Computed values

1. TaBO4 (I41/amd, #141): first-order quasi-harmonic phonons in HSE06 (with r²SCAN's k-mesh correction) orientationally averaged CLTE at T = 300 K calculated with HSE06 3.0 10⁻⁶/K, mean linear thermal expansion coefficient from 300 to 1000 K calculated with HSE06 4.4 10⁻⁶/K, HSE06-calculated mean Grüneisen constant at 300 K 0.93, isochoric temperature derivative of pressure at 300 K from the HSE06 hybrid functional 2.57 MPa/K, HSE06-calculated bulk modulus in the Reuss approximation at T = 300 K 287.7 GPa, C_p(300 K) from HSE06 88.2 J/(mol K)
2. AlNbO3 (Pmn21, #31): first-order quasi-harmonic phonons in HSE06 (with r²SCAN's k-mesh correction) orientationally averaged CLTE at T = 300 K calculated with HSE06 2.7 10⁻⁶/K, mean linear thermal expansion coefficient from 300 to 1000 K calculated with HSE06 4.2 10⁻⁶/K, HSE06-calculated mean Grüneisen constant at 300 K 0.45, isochoric temperature derivative of pressure at 300 K from the HSE06 hybrid functional 1.16 MPa/K, HSE06-calculated bulk modulus in the Reuss approximation at T = 300 K 144.9 GPa, C_p(300 K) from HSE06 84.5 J/(mol K)
3. ZnTeO4 (P2/c, #13): first-order quasi-harmonic phonons in HSE06 (with r²SCAN's k-mesh correction) orientationally averaged CLTE at T = 300 K calculated with HSE06 11.6 10⁻⁶/K, mean linear thermal expansion coefficient from 300 to 1000 K calculated with HSE06 13.0 10⁻⁶/K, HSE06-calculated mean Grüneisen constant at 300 K 1.55, isochoric temperature derivative of pressure at 300 K from the HSE06 hybrid functional 4.17 MPa/K, HSE06-calculated bulk modulus in the Reuss approximation at T = 300 K 112.3 GPa, C_p(300 K) from HSE06 111.6 J/(mol K)
4. TiMoB2 (Amm2, #38): first-order quasi-harmonic phonons in HSE06 (with r²SCAN's k-mesh correction) orientationally averaged CLTE at T = 300 K calculated with HSE06 4.8 10⁻⁶/K, mean linear thermal expansion coefficient from 300 to 1000 K calculated with HSE06 6.2 10⁻⁶/K, HSE06-calculated mean Grüneisen constant at 300 K 1.45, isochoric temperature derivative of pressure at 300 K from the HSE06 hybrid functional 4.09 MPa/K, HSE06-calculated bulk modulus in the Reuss approximation at T = 300 K 280.5 GPa, C_p(300 K) from HSE06 69.6 J/(mol K)